r²SCAN run on trigonal KGaAsH (space group P3m1, #156) finished: DOS effective mass md* of the conduction band = 0.14 m₀, 300 K effective density of conduction-band states NC = 1.3e+18 per cm³, gap to the next-higher conduction band = 2.55 eV, hole effective mass = 0.50 m₀, effective hole mass for density of states calculations = 1.8 m₀, valence-band effective DOS at 300 K = 6e+19 per cm³
r2SCAN+rVV10 run on PbTe0.743S0.257 (space group Fm-3m), random alloy finished: mean nearest-neighbor Pb–Te bond distance = 3.23 angstrom, mean nearest-neighbor Pb–S bond distance = 3.07 angstrom